{"compound": "Mo5Na2O16", "space_group": "No. 42", "method": "DFT-r2SCAN", "volume of the unit cell (92 atoms) [Å³]": 1193, "volume per atom [Å³]": 12.97}
{"compound": "AlZnCu4", "space_group": "No. 12", "method": "DFT-r2SCAN", "volume of the unit cell (12 atoms) [Å³]": 146.6}
{"compound": "perite (BiPbO2Cl)", "method": "PET-MAD-S 1.6 (machine-learned potential)", "volume of the unit cell (Z = 4) [Å³]": 395.8}
{"compound": "Mg6CdZnSe8", "space_group": "Cmmm", "method": "CHGNet 0.3.0 (machine-learned potential)", "volume of the unit cell [Å³]": 671.8, "number of atoms in the cell": 32, "volume per atom [Å³]": 20.99}
{"compound": "AlGaNiCu", "space_group": "No. 99", "method": "SevenNet-l3i5 (machine-learned potential)", "remark": "doubtful: it relaxed to a cell whose proportions differ from the given one's by over 8%", "volume of the unit cell (Z = 1) [Å³]": 51.96}
{"compound": "Ti4CN6", "space_group": "No. 71", "method": "DFT-r2SCAN", "volume of the unit cell [Å³]": 249.7, "number of formula units Z": 2}
{"compound": "Pd3RuPt2Si3", "space_group": "Amm2", "method": "MACE-MPA-0 (machine-learned potential)", "volume of the unit cell (Z = 2) [Å³]": 259.6, "volume per atom [Å³]": 14.42}
{"compound": "Sb3As2", "space_group": "No. 166", "method": "r²SCAN+rVV10", "volume of the unit cell (hexagonal axes) [Å³]": 375.2, "number of atoms in the cell": 15, "volume per atom [Å³]": 25.01}
{"compound": "GaZr6CsSi9Te2", "space_group": "No. 25", "method": "r²SCAN+rVV10", "volume of the unit cell [Å³]": 375.6, "number of formula units Z": 1}
{"compound": "PtYGe", "space_group": "No. 62", "method": "DFT-r2SCAN", "volume of the unit cell (Z = 4) [Å³]": 232.4}
{"compound": "ordered Sn0.25Ge0.5Si0.25O2", "space_group": "No. 65", "method": "PET-OMAD-S (machine-learned potential)", "volume of the unit cell (24 atoms) [Å³]": 231.8}
{"compound": "PtTiSe4", "space_group": "No. 164", "method": "rev-vdW-DF2", "volume of the unit cell (6 atoms) [Å³]": 129.0, "volume per atom [Å³]": 21.50}
{"compound": "Cu2Mg", "space_group": "No. 227", "method": "vdW-DF2", "volume of the unit cell [Å³]": 375.4, "number of formula units Z": 8}
{"compound": "Cd2ZnTe3", "space_group": "I-4m2", "method": "SevenNet-0+D3(BJ) (machine-learned potential)", "volume of the unit cell (Z = 2) [Å³]": 388.3}
{"compound": "rock-salt KBr", "space_group": "Fm-3m", "method": "DFT-PBE", "volume of the unit cell [Å³]": 301.2, "number of atoms in the cell": 8}
{"compound": "CsCl-type RbI", "space_group": "Pm-3m", "method": "DFT-PBE", "volume of the unit cell (2 atoms) [Å³]": 90.27, "volume per atom [Å³]": 45.14}
{"compound": "ScGeSbSe4", "space_group": "No. 160", "method": "rVV10", "volume of the unit cell (hexagonal axes) [Å³]": 544.3, "number of atoms in the cell": 21}
{"compound": "SnAlAu5Ag", "space_group": "No. 160", "method": "PBE+D3(BJ)", "volume of the unit cell (hexagonal axes, Z = 3) [Å³]": 428.3}
{"compound": "KIBrF", "space_group": "No. 160", "method": "r²SCAN+rVV10", "volume of the unit cell (hexagonal axes) [Å³]": 385.6, "number of atoms in the cell": 12}
{"compound": "ordered Cd0.5Hg0.5S", "space_group": "No. 160", "method": "DFT-PBEsol", "volume of the unit cell (hexagonal axes, 12 atoms) [Å³]": 301.6}
{"compound": "Ti8Si", "space_group": "Pca21", "method": "DFT-r2SCAN", "volume of the unit cell [Å³]": 1207, "number of formula units Z": 8, "volume per atom [Å³]": 16.77}
{"compound": "Al5WTaTi", "space_group": "No. 123", "method": "DFT-r2SCAN", "volume of the unit cell (8 atoms) [Å³]": 126.0}
{"compound": "MoSi", "space_group": "No. 221", "method": "MS2", "volume of the unit cell (2 atoms) [Å³]": 27.78}
{"compound": "SnCu4N4", "space_group": "No. 215", "method": "PET-MAD-S 1.6 (machine-learned potential)", "volume of the unit cell [Å³]": 105.3, "number of formula units Z": 1}